Simulation summary

Ta3VO8 in Cm by r²SCAN+U => mass density 7.55 g/cc
Cu5In in C2/m, +3% biaxial strain in the (001) plane, other dimensions held by PET-OMat-S (machine-learned potential) => ΔE vs. the undeformed cell 18.20 meV/atom, half-trace of the in-plane stress tensor (compression negative) 6.606 GPa
I2O7Ti in Cmc21 by r²SCAN and r²SCAN+rVV10 => maximum polar-mode LO frequency ωLO 883 cm^-1
Rb2ScSi4O10F in I4/m, at 600 K by DFT (r2SCAN) => a-axis lattice thermal conductivity of a single 100 nm grain 1.3 W/m-K, grain-interior phonon thermal conductivity parallel to b at 100 nm grain size 1.3 W/m-K, intragranular κ_lat along the c axis (grain size 100 nm) 1.5 W/m-K
Ca3Si2O7 in Ima2 by DFT (r2SCAN) => magnetization M 0.00 μ_B/atom
cubic indium oxide, (Mg_In–V_In) defect complex by hybrid DFT (HSE06) (remark: Mg_In–v_In(-4) may not be converged) => Eb for Mg_In′ + V_In′′′ -> (Mg_In–V_In)′′′′ (energy released on pairing) -1.04 eV
GeSbSe3 in R-3, +1% uniaxial strain along [1-100], other dimensions held by r²SCAN+D3(BJ) => lowest optical-branch frequency at the BZ center (negative for an imaginary mode) 31.30 cm^-1
BeHg3Te4 in P-4m2 by B3LYP => theoretical Eg (direct) 0.807 eV
Mg3P16Te3 in Pmn21 by r²SCAN+rVV10 => enthalpy of formation -0.23 eV atom⁻¹
B2BaO7Sb2 in R32, mobile holes (h⁺) by r²SCAN + SOC => largest ratio of power factor to scattering time at 300 K 4.3 ×10¹⁰ W/(m K² s), largest ratio of power factor to scattering time at 600 K 9.5 ×10¹⁰ W/(m K² s), largest ratio of power factor to scattering time at 900 K 13 ×10¹⁰ W/(m K² s)
CaNP in P21/m, on the lattice of CaAsN by DFT (PBEsol) => lowest optical-branch frequency at the BZ center (negative for an imaginary mode) 122.4 cm^-1
BaNNi in Pnma by DFT (r2SCAN) => B/G 2.34, vl 4.08 km/s, S-wave velocity VS 2.13 km/s, average sound velocity 2.38 km/s, Debye temperature TD 262 K, minimum lattice thermal conductivity κ_min 0.63 W/m-K
Pd7Sn in Fm-3m by DFT (r2SCAN) => cell volume per atom 15.5 Å^3/atom
Al8CuGd2Ge4Pt in C2/m by hybrid DFT (HSE06) => density of states within about 0.4 eV of the Fermi energy 0.158 states/eV per atom, electron spin polarization in an energy window around EF 11.66 %, largest single-site spin moment (m_max) 7.124 Bohr magnetons
CoNiPdPt in I-4m2 by r²SCAN + SOC => m_orb(Pt) for M ∥ a 0.130 Bohr magnetons
GaRhRuZr in F-43m by MS0 => density of states within about 0.2 eV of the Fermi energy 0.065 states/eV per atom
CaHfO6Pb2 in F-43m by DFT (r2SCAN) => onset energy of strong light absorption (abs. coeff. 10/μm) 4.047 eV, R at 589 nm 16.49 %, real part of the complex refractive index at 589 nm 2.368, k (589 nm) 0.000, real part of the complex refractive index at 193 nm 2.055, k (193 nm) 1.204
amorphous Si3N4, V on Si's site, mean over sites by hybrid DFT (HSE06) (remark: this method failed its lab check in oxides; a learned potential made the glass) => effective correlation energy U_eff at q = 0 1.29 eV
V12IrGa3 in Pmmm by DFT (r2SCAN) => V-3d N(EF) per eV per V atom 1.22, Ir-5d N(EF) per eV per Ir atom 0.20, Ga-4s N(EF) per eV per Ga atom 0.020, Ga-4p N(EF) per eV per Ga atom 0.20
As2Cu2La in P-3m1 by hybrid DFT (HSE06) (remark: doubtful: it includes the strain energy of another functional's geometry) => enthalpy of formation -0.72 eV atom⁻¹
Ga2O7Pt2(100) slab in C2/m by DFT (r2SCAN) => γ_surf 0.48 J/m2
Cl6IrMgRb in P312 by DFT (PBEsol) => C33 23.47 GPa, C44 7.07 GPa, νH 0.304, vL (polycrystal) 3.047 km/s, polycrystalline shear wave velocity 1.617 km/s, Debye temperature from elastic wave velocities 177.7 K
CuInMgTe3 in Cm, Li_Mg, in the growth that favours it most by r²SCAN+rVV10 with HSE06 band edges => E_form (EF at midgap) -0.08 eV
As2O7VZn in P21/c by r²SCAN+U shifted to the HSE06 gap => long-wavelength limit of the optical refractive index n∞ 1.93, optical dielectric constant 3.73, real part of the complex refractive index at 589 nm 1.98, birefringence Δn at long wavelengths 0.086, 589 nm birefringence 0.099, νd 28